Simulation summary

Within DFT (r2SCAN), Li3Ge in #225 is found to have a cell volume (Z = 4) of 238.2 Å³.
Within r2SCAN+U, Sr2CoTaO6 in #225 is found to have a cell volume (Z = 4) of 469.6 Å³.
W3TlO9 in P6mm was studied in PET-OMat-S (machine-learned potential), where its cell volume (13 atoms) equals 190.9 Å³.
CeFeCoP2 in #119 was studied in DFT (PBE), where its cell volume (Z = 2) equals 150.2 Å³ and its volume per atom equals 15.02 Å³.
Within GFN1-xTB (tight binding), Ga4AlBAs6 in P3m1 is found to have a cell volume of 261.1 Å³ and a number of atoms in the cell of 12.
Within hybrid DFT (HSE06), PbSnO3 in #148 (remark: doubtful: it relaxed to a cell whose proportions differ from the given one's by over 8%) is found to have a cell volume (hexagonal axes) of 559.7 Å³ and a number of formula units Z of 6.
Within DFT (r2SCAN), La2O2(CN2) in Fmmm is found to have a cell volume of 448.3 Å³ and a number of formula units Z of 4.
ZrTi3N4 in #221 was studied in vdW-DF-C09, where its cell volume equals 81.02 Å³ and its number of formula units Z equals 1.
Pb3Te2Br2 in #2 was studied in DFT (r2SCAN), where its cell volume (Z = 1) equals 268.2 Å³.
AgCu2NbTe4 in #111 was studied in DFT (r2SCAN), where its cell volume equals 228.2 Å³ and its number of atoms in the cell equals 8.
CsInBr4 in #62 was studied in r2SCAN+rVV10, where its cell volume (24 atoms) equals 944.4 Å³.
Sc4Al3N7 in #160 was studied in DFT (PBEsol), where its cell volume (hexagonal axes) equals 417.3 Å³ and its number of atoms in the cell equals 42.